DFT results

Within PBE, Be2PN3 in Imm2 is found to have an incompressibility of 219 GPa.
NbOF3 in Cmcm, #63 was studied in r²SCAN+rVV10, where its ΔE_f equals -3.29 eV atom⁻¹.